DFT results

Within HSE06 hybrid DFT, SrO (strontium oxide) (P4$_2$/mnm, tetragonal) is found to have a unit-cell volume (Z = 4) of 180.5 Å³. LaAlSeS (Pm, monoclinic) was studied in r2SCAN meta-GGA, where its unit-cell volume equals 187.8 Å³ and its number of formula units Z equals 2.